Simulation summary

1. Br6NaOsTl (No. 163): r²SCAN+rVV10 EFG Vzz (Br) 38.0 ×10²¹ V/m², Br quadrupolar coupling constant CQ (absolute value) 283 MHz, highest zero-field quadrupole resonance frequency of the Br nuclei 143 MHz
2. FeNi5Rh4 (No. 12): r2SCAN average atomic basin volume of iron from Bader analysis 10.0 Å^3, average atomic basin volume of nickel from Bader analysis 10.7 Å^3, average atomic basin volume of rhodium from Bader analysis 14.7 Å^3